ordered Al2Se2.5S0.5 (No. 8) was studied in rev-vdW-DF2 (remark: doubtful: it includes the strain energy of another functional's geometry), where its excess enthalpy over a mechanical mixture of Imm2 Al2S3 and Imm2 Al2Se3 equals 2.948 meV atom⁻¹.